Simulation summary

Within DFT-r2SCAN, Pr3TiSb5 (P63/mcm) is found to have an Eliashberg coupling constant λ of 0.43, a share of the total EPC constant due to the three lowest-frequency phonon branches of 11 %, a superconducting transition temperature neglecting 4f magnetic moments of 0.34 K, an anisotropic-gap critical temperature with the 4f electrons treated as non-magnetic of 0.42 K, a McMillan Tc neglecting 4f magnetic moments of 0.40 K and a critical temperature Tc from the Allen–Dynes formula with the 4f electrons treated as nonmagnetic of 0.41 K.
Within DFT-r2SCAN, Ti2ZnN MAX phase is found to have an Eliashberg coupling constant λ of 0.46, a share of the total EPC constant due to the three lowest-frequency phonon branches of 44 %, a critical temperature for superconductivity of 0.75 K, an anisotropic superconducting transition temperature of 2.4 K, a superconducting transition temperature from the McMillan formula of 0.97 K and a Tc (Allen-Dynes) of 0.99 K.
orthorhombic Ni2 Si1 Sr1 (Pmmn) was studied in DFT-r2SCAN, where its Eliashberg coupling constant λ equals 0.16, its share of the total EPC constant due to the three lowest-frequency phonon branches equals 14 %, its critical temperature for superconductivity equals 0.00 K, its anisotropic superconducting transition temperature equals 0.00 K, its electronic heat capacity coefficient renormalised by electron-phonon coupling equals 3.7 mJ/(K² mol of formula units) and its spin-summed Fermi-level DOS equals 0.33 per eV per atom.
cubic Al12 Mo1 (Im-3) was studied in DFT-r2SCAN, where its Eliashberg coupling constant λ equals 0.30, its share of the total EPC constant due to the three lowest-frequency phonon branches equals 14 %, its critical temperature for superconductivity equals 0.00 K, its anisotropic superconducting transition temperature equals 0.00 K, its electronic heat capacity coefficient renormalised by electron-phonon coupling equals 10 mJ/(K² mol of formula units) and its spin-summed Fermi-level DOS equals 0.25 per eV per atom.
Within DFT-r2SCAN, orthorhombic Au1 In1 Nb4 (Cmmm) is found to have an Eliashberg coupling constant λ of 0.45, a share of the total EPC constant due to the three lowest-frequency phonon branches of 13 %, a critical temperature for superconductivity of 0.69 K, an anisotropic superconducting transition temperature of 0.81 K, a superconducting transition temperature from the McMillan formula of 0.79 K and a Tc (Allen-Dynes) of 0.81 K.
orthorhombic Eu1 Pd1 Tl2 (Cmcm) was studied in DFT-PBEsol, where its electron-phonon coupling strength in the minority spin channel equals 0.43 and its transport e-ph coupling strength of minority-spin electrons equals 0.43.
tetragonal La3 N6 Ta2 (I4/mmm) was studied in DFT-r2SCAN, where its Eliashberg coupling constant λ equals 0.38, its share of the total EPC constant due to the three lowest-frequency phonon branches equals 12 %, its critical temperature for superconductivity equals 0.28 K, its anisotropic superconducting transition temperature equals 0.38 K, its superconducting transition temperature from the McMillan formula equals 0.35 K and its Tc (Allen-Dynes) equals 0.36 K.